Computed values

PET-OMat-S (machine-learned potential) gives InB3N4 (P-43m) a volume of the conventional unit cell of 65.33 Å³, a number of formula units Z of 1 and a volume per atom of 8.166 Å³.
r2SCAN+D3(BJ) predicts that Zn2PCl (P-6m2) has a volume of the conventional unit cell of 79.31 Å³, a number of formula units Z of 1 and a volume per atom of 19.83 Å³.
r²SCAN predicts that CoPt2Cu (Pmmm) has a volume of the unit cell of 53.84 Å³ and a number of atoms in the cell of 4.
SOGGA predicts that Sc4AgAl3 (Pmmm) has a unit-cell volume (Z = 1) of 151.8 Å³.
r²SCAN predicts that L11 PtCu (R-3m) has a unit-cell volume (hexagonal axes) of 81.60 Å³ and a number of formula units Z of 3.
PBEsol predicts that YGaCO (R-3m) has a unit-cell volume (hexagonal axes, 24 atoms) of 322.5 Å³ and a volume per atom of 13.44 Å³.
r²SCAN predicts that Co4RhIr (F-43m) has a cell volume V of 288.5 Å³ and a number of atoms in the cell of 24.
HSE03 gives Ba4Zn6TlSiSn8 (I-42m) a cell volume of 1077 Å³ and a number of formula units Z of 2.
PBEsol predicts that ZnPbF6 (R-3) has a unit cell volume (hexagonal axes, Z = 3) of 343.2 Å³.
PBEsol+D3 gives In4Te2SeS (P3m1) a conventional cell volume of 250.7 Å³ and a number of formula units Z of 1.
r²SCAN predicts that Pb4SSeTe2 (P4/mmm) has a unit cell volume of 253.9 Å³ and a number of atoms in the cell of 8.
SevenNet-l3i5 (machine-learned potential) gives Zr2PtCu (P4/mmm) a unit cell volume (Z = 1) of 72.72 Å³ and a volume per atom of 18.18 Å³.